Simulation summary

chalcopyrite AGS by r²SCAN → dω_max/dP 7.9 cm-1/GPa, Gruneisen parameter of the highest phonon mode 1.51, smallest Gruneisen parameter of phonon modes at 50 cm-1 and above 0.47, volumetric elastic modulus 68 GPa [measured: bulk modulus 67 GPa (chalcopyrite)]
amorphous-SiO₂/mostly crystalline HfO₂ interface with an oxide layer of Ca and Y in a 50:50 ratio by r²SCAN (remark: a learned potential made the glass) → Vth change -0.735 V, added thickness 2.305 Å, energy relative to the crystalline oxide, normalised per cation -0.374 eV
Be₂Zn₂SeS₃ (C2, #5) by DSH → calculated minimum vertical band gap 4.365 eV
Yb₂RhWO₆ (C2/m, #12) by r²SCAN+U → Drude plasma energy ħΩ_p 0.39 eV, √⟨v_F²⟩ 0.24 ×10⁵ m/s, lowest plasma frequency ωp 0.27 eV, maximum plasma frequency 0.56 eV
double perovskite Sr₂InNbO₆ (P2₁/c, #14), substitutional La on the Sr site, in the growth limit that most favours this defect by r²SCAN with HSE06 band edges (remark: further charges may be stable) → defect formation enthalpy with the Fermi energy at midgap -0.79 eV
NaBr·2H₂O (P2₁/c, #14), H vacancy, reduced coordinates (0.37, 0.51, 0.24), position 4e by r²SCAN+rVV10 with HSE06 band edges → no. of unpaired e⁻ (charge +1) 0.00, no. of unpaired e⁻ (charge 0) 1, no. of unpaired e⁻ (charge -1) 0.00
Y₃InO (Pm3̄m, #221), spin-orbit: if heavy by r²SCAN with the coupling to phonons → Sommerfeld coefficient γ (r2SCAN, SOC-corrected where applicable) 9.64 mJ/(mol K²)
KInI₂ (P4/mmm, #123) by r²SCAN+rVV10 → EFG Vzz (K) 0.036 ×10²¹ V/m², quadrupole asymmetry parameter for potassium 0.00, magnitude of the K quadrupole coupling constant 0.053 MHz, highest-frequency K NQR line 0.026 MHz, EFG Vzz (In) -0.143 ×10²¹ V/m², quadrupole asymmetry parameter for indium 0.00
Y₃Co₂Ge₄ (C2/m, #12) by r²SCAN → percentage lattice strain Δa/a at 1% volume dilatation 0.40, Δb/b (%) per 1% ΔV/V 0.26, percentage change in lattice constant c for a volume change of 1% 0.35
A-site-ordered perovskite CaCu₃Mn₄O₁₂ by HSE → average electron effective mass 0.77 m_e
SrMg₃Ag₂ (C2/m, #12) by r²SCAN → spectral width of the hyperbolic regime 0.00 eV, average interband ε₂ between 800 and 2500 nm 46
Gd₂B₅ (P2₁/c, #14) by r²SCAN → C44 129 GPa, C55 78.1 GPa, C66 46.6 GPa, C15 -9.2 GPa, C25 5.4 GPa, C35 -35.2 GPa
RhAuZn₆ (Fmmm, #69) by r²SCAN → bare Drude plasma energy 6.69 eV, minimum Drude plasma frequency over polarization directions 5.81 eV, lowest-energy plasmon 12.56 eV, plasmonic FOM (−Re ε/Im ε) at 633 nm 0.58, fraction of incident sunlight absorbed by an opaque specimen 28 %, visible transmittance T_vis at a film thickness of 10 nm 22 %
Zr₂Ir₃Pt₃ (Pmmm, #47) by r²SCAN → (ρλ)_max (worst transport axis) 15.0 ×10⁻¹⁶ Ω m²
Ba₄CeMn₃(PO₄)₈ (C2/m, #12) by HSE → calculated band gap 3.31 eV
La₂₁.₃Al₁₇.₁Hf₄.₃O₃₉.₅N₁₇.₈ glass by r²SCAN+rVV10 (remark: a learned potential made the glass) → optical dielectric constant 4.52, ε_static 21.0
LiBr(100) (Fm3̄m) deposited on TlInS₂(0001) (P6₃/mmc) by r²SCAN+rVV10 → work of separation 0.179 J/m2, closest atomic contact across the interface 3.13 Å, interface dipole barrier -0.171 eV
lithium orthoniobate (Li₃NbO₄) (P2/c, #13), interstitial H by DD-RSH-CAM (remark: further charges may be stable) → trap level Et − Ev (+1/-1) 5.73 eV, trap depth Ec − Et (+1/-1) 1.31 eV
La₃Sc₅O₁₂ (Ia3̄d, #230) by HSE06+D3 → heat of formation -3.70 eV atom⁻¹
CaSc₂In₉ (P4/mmm, #123), neutral Sc self-interstitial, 24 atoms per supercell by r²SCAN+D3(BJ)-ATM → density of electronic states g(E) within roughly 0.4 eV on either side of the Fermi level 0.445 states/eV per atom
calcium tin oxide (CaSnO₃) (P2₁/c, #14) by r²SCAN shifted to the HSE06 gap → direct absorption onset at α = 1 μm⁻¹ 4.36 eV, calculated absorption onset relative to the band gap 0.11 eV, direct absorption onset at α = 10 μm⁻¹ 5.30 eV, linear absorption coefficient (direct transitions, 589 nm) 0.00 per μm, ideal solar cell efficiency for a 0.5 μm thick absorber with direct absorption only 0.0 %
MnGeF₄ (Pmn2₁, #31) by r²SCAN+U → average on-site plus induced spin moment μs per Mn 5 μB
BaCuBiP (P4/nmm, #129) by r²SCAN+rVV10 → volume 26.2 A^3/atom
Sn(BF₄)F (Cc, #9) by r²SCAN+rVV10 → volume 14.0 A^3/atom
PdPtAl₄ (P4/mmm, #123) by r²SCAN → volume 17.1 A^3/atom
Nb₆Co₁₆Ge₇ (Fm3̄m, #225) by r²SCAN → shear modulus of elasticity 110 GPa, elastic modulus (E) 281 GPa, transverse contraction ratio 0.27, volumetric mass density 9.09 g/cm³, K 208 GPa, A^U 0.00
RaNiF₄ (Cmc2₁, #36) by r²SCAN+U → average QTAIM charge of Ra 1.78 e, average QTAIM charge of Ni 1.48 e, average QTAIM charge of F -0.81 e
KFeSe₂ (C2/c, #15) by r²SCAN+rVV10 → C46 -3.4 GPa
Cu₂BeSiTe₄ (I4̄, #82) by DD-r²SCANH with spin-orbit coupling → DD-r²SCANH Eg(min. direct) − Eg(fundamental) 0.33 eV
LuU₂N₂Se₃ (I4/mmm, #139) by r²SCAN → E_hull 0.0 meV per atom, atomization energy per atom 5.90 eV atom⁻¹, volumetric mass density 9.22 g/cm³, heat of formation with spin-orbit effects included -1.870 eV atom⁻¹
Ti2GeSi (P21/m), at 600 K by r²SCAN → phonon frequency at which cumulative κ_lat reaches 50% of the total 102 cm⁻¹, phonon frequency at which cumulative κ_lat reaches 90% of the total 226 cm⁻¹
kesterite CZGS (I4̄, #82), Cu-on-Zn antisite by r²SCAN with HSE06 band edges (remark: further charges may be stable) → no. of unpaired e⁻ (charge 0) 1, no. of unpaired e⁻ (charge -1) 0.00